tetragonal LiIn2AsS2 (#119) | TPSSh | onset of strong absorption (10 per μm): 2.699 eV | reflectance at 589 nm: 22.80 % | refractive index at 589 nm: 2.810 | extinction coefficient at 589 nm: 0.208 | refractive index at 193 nm: 2.121 | extinction coefficient at 193 nm: 2.299
triclinic SrGe2O5 (#2) | evGW0@r2SCAN | onset of strong absorption (10 per μm): 6.127 eV | reflectance at 589 nm: 8.919 % | refractive index at 589 nm: 1.852 | extinction coefficient at 589 nm: 0.000 | refractive index at 193 nm: 2.176 | extinction coefficient at 193 nm: 0.201
trigonal WTeO6 (#143) | GW (G0W0@PBE) | onset of strong absorption (10 per μm): 3.955 eV | reflectance at 589 nm: 16.61 % | refractive index at 589 nm: 2.376 | extinction coefficient at 589 nm: 0.000 | refractive index at 193 nm: 1.613 | extinction coefficient at 193 nm: 1.261
hexagonal HfS2 (hafnium(IV) sulfide) (#194) | rev-vdW-DF2 | onset of strong absorption (10 per μm): 1.373 eV | reflectance at 589 nm: 25.49 % | refractive index at 589 nm: 2.451 | extinction coefficient at 589 nm: 1.117 | refractive index at 193 nm: 2.477 | extinction coefficient at 193 nm: 1.927 [measured: HfS2 (P-3m1): refractive index = 2.49]
trigonal Al6AsN5 (#157) | HSE06 | onset of strong absorption (10 per μm): 4.978 eV | reflectance at 589 nm: 15.87 % | refractive index at 589 nm: 2.324 | extinction coefficient at 589 nm: 0.000 | refractive index at 193 nm: 2.502 | extinction coefficient at 193 nm: 1.323
monoclinic In2AlPAs2 (#6) | r2SCAN | onset of strong absorption (10 per μm): 2.323 eV | reflectance at 589 nm: 33.05 % | refractive index at 589 nm: 3.680 | extinction coefficient at 589 nm: 0.290 | refractive index at 193 nm: 1.375 | extinction coefficient at 193 nm: 2.636
tetragonal ordered Cs0.5K0.5CaP (#99) | MVS | onset of strong absorption (10 per μm): 2.940 eV | reflectance at 589 nm: 18.72 % | refractive index at 589 nm: 2.525 | extinction coefficient at 589 nm: 0.000 | refractive index at 193 nm: 1.014 | extinction coefficient at 193 nm: 1.377
rhombohedral ordered Mg0.5Hg0.5S0.75Se0.25 (#160) | SCAN+rVV10 | onset of strong absorption (10 per μm): 2.365 eV | reflectance at 589 nm: 21.06 % | refractive index at 589 nm: 2.651 | extinction coefficient at 589 nm: 0.321 | refractive index at 193 nm: 2.399 | extinction coefficient at 193 nm: 1.460
orthorhombic N (elemental nitrogen) (#20), at 2 GPa | rev-vdW-DF2 | onset of strong absorption (10 per μm): 7.442 eV | reflectance at 589 nm: 4.520 % | refractive index at 589 nm: 1.540 | extinction coefficient at 589 nm: 0.000 | refractive index at 193 nm: 1.794 | extinction coefficient at 193 nm: 0.000 [measured: N2 (solid) at ambient pressure: refractive index = 1.22 (at 488 nm, 60 K)]
monoclinic MgZnBiSbN4 (#7), +2% biaxial strain in the (001) plane | HSE06 | onset of strong absorption (10 per μm): 2.436 eV | reflectance at 589 nm: 27.75 % | refractive index at 589 nm: 3.227 | extinction coefficient at 589 nm: 0.001 | refractive index at 193 nm: 2.140 | extinction coefficient at 193 nm: 1.561
tetragonal NaSr2NSe (#123) | r2SCAN | onset of strong absorption (10 per μm): 2.473 eV | reflectance at 589 nm: 19.58 % | refractive index at 589 nm: 2.539 | extinction coefficient at 589 nm: 0.323 | refractive index at 193 nm: 1.706 | extinction coefficient at 193 nm: 1.433
orthorhombic Sr4TaSbN2O6 (#38) | HSE06 | onset of strong absorption (10 per μm): 5.538 eV | reflectance at 589 nm: 11.54 % | refractive index at 589 nm: 2.029 | extinction coefficient at 589 nm: 0.000 | refractive index at 193 nm: 2.542 | extinction coefficient at 193 nm: 0.727
hexagonal YSeH (#187) | GW (G0W0@r2SCAN) | onset of strong absorption (10 per μm): 4.072 eV | reflectance at 589 nm: 22.22 % | refractive index at 589 nm: 2.784 | extinction coefficient at 589 nm: 0.000 | refractive index at 193 nm: 2.785 | extinction coefficient at 193 nm: 2.378
rhombohedral LuScC3N6 (#146) | r2SCAN | onset of strong absorption (10 per μm): 3.682 eV | reflectance at 589 nm: 13.89 % | refractive index at 589 nm: 2.188 | extinction coefficient at 589 nm: 0.000 | refractive index at 193 nm: 1.909 | extinction coefficient at 193 nm: 1.103
Zn3Pb5Se4Te4 (Cm) | HSE12 | onset of strong absorption (10 per μm): 2.365 eV | reflectance at 589 nm: 31.56 % | refractive index at 589 nm: 3.559 | extinction coefficient at 589 nm: 0.117 | refractive index at 193 nm: 1.391 | extinction coefficient at 193 nm: 1.917
cubic SrMgAlNbO6 (#216) | HLE17 | onset of strong absorption (10 per μm): 4.016 eV | reflectance at 589 nm: 14.14 % | refractive index at 589 nm: 2.205 | extinction coefficient at 589 nm: 0.000 | refractive index at 193 nm: 1.450 | extinction coefficient at 193 nm: 0.566
BN (F-43m), +1.2% shear strain between [110] and [001] | PBEsol | onset of strong absorption (10 per μm): 8.769 eV | reflectance at 589 nm: 13.98 % | refractive index at 589 nm: 2.195 | extinction coefficient at 589 nm: 0.000 | refractive index at 193 nm: 2.489 | extinction coefficient at 193 nm: 0.000 [measured: unstrained BN (zincblende, F-43m): refractive index = 2.117 (visible range)]
tetragonal LiAlSnSe4 (#82) | r2SCAN0 | onset of strong absorption (10 per μm): 3.960 eV | reflectance at 589 nm: 16.21 % | refractive index at 589 nm: 2.348 | extinction coefficient at 589 nm: 0.000 | refractive index at 193 nm: 2.904 | extinction coefficient at 193 nm: 1.224
ZrSnSi2O8 (I-4), -1.5% biaxial strain in the (001) plane | PBEsol | onset of strong absorption (10 per μm): 3.996 eV | reflectance at 589 nm: 13.97 % | refractive index at 589 nm: 2.194 | extinction coefficient at 589 nm: 0.000 | refractive index at 193 nm: 2.412 | extinction coefficient at 193 nm: 0.543
SrSnO3 (Imma), Ba substituting for Sr, 12.5% Ba | PBEsol | onset of strong absorption (10 per μm): 3.243 eV | reflectance at 589 nm: 15.79 % | refractive index at 589 nm: 2.318 | extinction coefficient at 589 nm: 0.034 | refractive index at 193 nm: 2.476 | extinction coefficient at 193 nm: 0.772
MgAg2GeSe4 (P1) | sX-LDA | onset of strong absorption (10 per μm): 1.968 eV | reflectance at 589 nm: 25.52 % | refractive index at 589 nm: 2.901 | extinction coefficient at 589 nm: 0.602 | refractive index at 193 nm: 2.423 | extinction coefficient at 193 nm: 1.498
tetragonal ordered Zn0.2Cd0.8Se0.8S0.2 (#82) | HSE06 | onset of strong absorption (10 per μm): 3.422 eV | reflectance at 589 nm: 20.23 % | refractive index at 589 nm: 2.601 | extinction coefficient at 589 nm: 0.273 | refractive index at 193 nm: 2.645 | extinction coefficient at 193 nm: 1.786
rhombohedral Ba2BiTaO6 (#148), at 4 GPa | PBEsol | onset of strong absorption (10 per μm): 3.076 eV | reflectance at 589 nm: 19.57 % | refractive index at 589 nm: 2.587 | extinction coefficient at 589 nm: 0.000 | refractive index at 193 nm: 1.954 | extinction coefficient at 193 nm: 1.322
rhombohedral La2PbI2 (#166) | HLE17 | onset of strong absorption (10 per μm): 0.768 eV | reflectance at 589 nm: 15.19 % | refractive index at 589 nm: 2.024 | extinction coefficient at 589 nm: 0.634 | refractive index at 193 nm: 1.597 | extinction coefficient at 193 nm: 1.394